Simulation summary

Compound  Symmetry  Case  Functional  Result
Al5As4Sb  I-4  +2.25% uniaxial strain along [001]  PET-MAD-S 1.6 (machine-learned potential)  elastic strain energy 2.688 meV per atom; uniaxial stress (+ tensile, − compressive) 1.593 GPa
In2PAs  #160  +2% biaxial strain in the (0001) plane  GFN1-xTB (tight binding)  elastic strain energy 6.608 meV per atom; average in-plane normal stress (+ tensile, − compressive) 1.915 GPa
GeSi2  #141  +1% uniaxial strain along [100]  r2SCAN  elastic strain energy 1.030 meV per atom; uniaxial stress (+ tensile, − compressive) 1.687 GPa
Sn  #63  -1.5% biaxial strain in the (001) plane  r2SCAN  elastic strain energy 4.821 meV per atom; average in-plane normal stress (+ tensile, − compressive) -1.367 GPa
MgCd4S3Te2  #160  -3% uniaxial strain along [0001]  MACE-MPA-0+D3(BJ) (machine-learned potential)  elastic strain energy 4.151 meV per atom; uniaxial stress (+ tensile, − compressive) -1.502 GPa
N-Nb2O5  -  -1.2% biaxial strain in the (001) plane  PET-OMat-S (machine-learned potential)  elastic strain energy 4.977 meV per atom; average in-plane normal stress (+ tensile, − compressive) -4.518 GPa
Ni3Au4  #139  +2.4% uniaxial strain along [100]  EAM (force field)  elastic strain energy 1.058 meV per atom; uniaxial stress (+ tensile, − compressive) 0.865 GPa
Sb2PTe3  #8  -1% uniaxial strain along [001]  r2SCAN+D3(BJ)  elastic strain energy 0.374 meV per atom; uniaxial stress (+ tensile, − compressive) -0.368 GPa
scheelite-type BaMoO4  #88  -1.5% biaxial strain in the (001) plane  PET-OMat-S (machine-learned potential)  elastic strain energy 2.387 meV per atom; average in-plane normal stress (+ tensile, − compressive) -1.487 GPa
wurtzite BeO  #186  -2.25% uniaxial strain along [0001]  WC  elastic strain energy 5.090 meV per atom; uniaxial stress (+ tensile, − compressive) -10.05 GPa
LiSi2P3  #44  +2.25% shear strain between [001] and [100]  SevenNet-l3i5 (machine-learned potential)  elastic strain energy 1.125 meV per atom; τ 0.833 GPa
NaYAs2O7  #5  -1% uniaxial strain along [100]  PET-OMAD-S (machine-learned potential)  elastic strain energy 0.364 meV per atom; uniaxial stress (+ tensile, − compressive) -0.794 GPa